First-principles data

r²SCAN gives TbRu4P12 in Im-3 a hull distance of 42 meV per atom, an electronic DOS g(E_F) of 0.24 per eV per atom, a band-structure Sommerfeld coefficient γ_band of 9.7 mJ/(mol K²) and a volumetric mass density of 5.95 g/cm3. r²SCAN gives orthorhombic ordered W0.5Mo0.5C in Pmm2, #25 a hull distance of 1 meV per atom, a cohesive energy of the solid of 7.37 eV/atom, an electronic DOS g(E_F) of 0.17 per eV per atom, a band-structure Sommerfeld coefficient γ_band of 0.82 mJ/(mol K²), a volumetric mass density of 12.15 g/cm3 and an E_form (SOC) of -0.154 eV/atom.